{"formula": "E-phase NiTiSi", "case": "-2% uniaxial deformation along [100]", "xc": "CHGNet 0.3.0 (machine-learned potential)", "energy relative to the unstrained structure [meV/atom]": 1.481, "stress along the uniaxial loading direction (positive for tension) [GPa]": -1.712}
{"formula": "Cr6V7", "sg": "No. 166", "case": "+3% biaxial strain parallel to (0001)", "xc": "PBEsol", "energy relative to the unstrained structure [meV/atom]": 20.95, "mean biaxial stress (tension positive) [GPa]": 9.179}
{"formula": "RuTiBa4O8", "sg": "No. 65", "case": "-1% uniaxial deformation along [010]", "xc": "MACE-MPA-0 (machine-learned potential)", "energy relative to the unstrained structure [meV/atom]": 0.672, "stress along the uniaxial loading direction (positive for tension) [GPa]": -1.361}
{"formula": "SrCa5O6", "sg": "C2/m", "case": "-1.5% biaxial strain in the (001) plane", "xc": "r²SCAN", "energy relative to the unstrained structure [meV/atom]": 4.885, "mean biaxial stress (tension positive) [GPa]": -3.709}
{"formula": "AlRhRuTi", "sg": "No. 216", "case": "+2.4% biaxial strain in (110), no Poisson relaxation", "xc": "PET-MAD-S 1.6 (machine-learned potential)", "energy relative to the unstrained structure [meV/atom]": 21.30, "mean biaxial stress (tension positive) [GPa]": 9.724}
{"formula": "TaScBa2O6", "sg": "No. 123", "case": "-0.5% uniaxial deformation along [001]", "xc": "LDA", "energy relative to the unstrained structure [meV/atom]": 0.349, "stress along the uniaxial loading direction (positive for tension) [GPa]": -1.344}
{"formula": "AlIn3As2Sb2", "sg": "No. 25", "case": "+3% uniaxial deformation along [010]", "xc": "PET-OMAD-S (machine-learned potential)", "energy relative to the unstrained structure [meV/atom]": 4.787, "stress along the uniaxial loading direction (positive for tension) [GPa]": 1.720}
{"formula": "UCs2O4", "sg": "No. 139", "case": "+2.25% biaxial strain parallel to (001)", "xc": "PBEsol", "energy relative to the unstrained structure [meV/atom]": 9.003, "mean biaxial stress (tension positive) [GPa]": 3.047}